First-principles data

## Ba4CeMn3O12 in R-3m
hybrid DFT (HSE06) results
maximum magnitude of the atomic-sphere moment μ(Mn): 2.58 Bohr magnetons

## tetragonal Ta2WGa2 in No. 127
DFT (r2SCAN) results
E_f: -0.22 eV atom⁻¹

## tetragonal HfTi2Pt4Bi4 in No. 121
DFT (r2SCAN) results
lowest q = 0 optical phonon frequency ν_opt (minus sign if imaginary): 65.05 cm^-1
lattice thermal conductivity (κ_xx + κ_yy + κ_zz)/3 at room temperature: 5.955 W m⁻¹ K⁻¹
in-plane (⊥ c) lattice thermal conductivity at room temperature: 5.992 W m⁻¹ K⁻¹
c-axis κ_lat at room temperature: 5.880 W m⁻¹ K⁻¹
average lattice thermal conductivity of the isotopically pure crystal at room temperature: 6.002 W m⁻¹ K⁻¹

## tetragonal ordered TiFeIrAl0.5Ga0.5 in No. 115, 2:2 superlattice
DFT-PBEsol results
average volume per atom: 13.0 Å³ per atom

## cubic TaCo6Be in No. 225
DFT (r2SCAN) results
shear elastic modulus: 45 GPa
Young's modulus: 125 GPa

## amorphous As32Ge24Te44
r²SCAN+rVV10 results
remark: a learned potential made the glass
harmonic phonon specific heat at 100 K: 0.190 J/(g K)
harmonic phonon specific heat at 150 K: 0.221 J/(g K)
harmonic phonon specific heat at 200 K: 0.235 J/(g K)
harmonic phonon specific heat at 250 K: 0.242 J/(g K)
harmonic phonon specific heat at room temperature: 0.246 J/(g K)
harmonic phonon specific heat at 400 K: 0.250 J/(g K)

## CeAg2SnBr8 in P2/m
r²SCAN+rVV10 results
Sn 5s-band center vs. E_F (occupied states): -5.86 eV
Sn 5p PDOS per atom integrated over occupied states: 1.6
Br 4p PDOS per atom integrated over occupied states: 5.4
Br 4p-band center vs. E_F (occupied states): -2.79 eV

## orthorhombic Sc5Ge2Te2 in No. 64
DFT (r2SCAN) results
single-crystal elastic constant C11: 139 GPa
single-crystal elastic constant C12: 41.6 GPa
single-crystal elastic constant C13: 42.9 GPa
single-crystal elastic constant C22: 145 GPa
single-crystal elastic constant C23: 22.1 GPa
single-crystal elastic constant C33: 144 GPa

## triclinic InSnSe3 in No. 2
HSE06 + SOC results
undoped electrical conductivity over relaxation time along the best-conducting direction at room temperature: 190 ×10¹⁸ per Ω m s
undoped electrical conductivity over relaxation time along the best-conducting direction at 600 K: 200 ×10¹⁸ per Ω m s
undoped electrical conductivity over relaxation time along the best-conducting direction at 900 K: 200 ×10¹⁸ per Ω m s
second-largest eigenvalue of the σ/τ tensor at zero doping and 300 K: 41 ×10¹⁸ per Ω m s
second-largest eigenvalue of the σ/τ tensor at zero doping and 600 K: 40 ×10¹⁸ per Ω m s
second-largest eigenvalue of the σ/τ tensor at zero doping and 900 K: 39 ×10¹⁸ per Ω m s

## glassy ZnO-Ga2O3-GeO2 (33.9 mol% GeO2 and 17 mol% Ga2O3, balance ZnO)
r²SCAN+rVV10 results
remark: a learned potential made the glass; this method failed its lab check; its conductivities tend to be low
Allen–Feldman thermal conductivity κ_AF at T = 100 K: 0.454 W m⁻¹ K⁻¹
Allen–Feldman thermal conductivity κ_AF at T = 150 K: 0.589 W m⁻¹ K⁻¹
Allen–Feldman thermal conductivity κ_AF at T = 200 K: 0.675 W m⁻¹ K⁻¹
Allen–Feldman thermal conductivity κ_AF at T = 250 K: 0.734 W m⁻¹ K⁻¹
Allen–Feldman thermal conductivity κ_AF at T = 400 K: 0.827 W m⁻¹ K⁻¹
Allen–Feldman thermal conductivity κ_AF at T = 500 K: 0.855 W m⁻¹ K⁻¹

## SrAg2SnSi in I4mm
DFT (r2SCAN) results
single-crystal elastic constant C11: 116 GPa
single-crystal elastic constant C12: 26.2 GPa
single-crystal elastic constant C13: 52.2 GPa
single-crystal elastic constant C33: 108 GPa
single-crystal elastic constant C44: 36.7 GPa
single-crystal elastic constant C66: 26.1 GPa

## tetragonal Fe2AlSi in No. 123
DFT (r2SCAN) results
EFG tensor eigenvalue V_zz for Fe: -1.29 ×10²¹ V/m²
Fe quadrupolar asymmetry parameter η_Q: 0.24
EFG tensor eigenvalue V_zz for Al: -1.05 ×10²¹ V/m²
Al quadrupolar asymmetry parameter η_Q: 0.00
absolute value of eQV_zz/h at the aluminum nucleus: 3.74 MHz
highest NQR transition frequency for Al: 1.12 MHz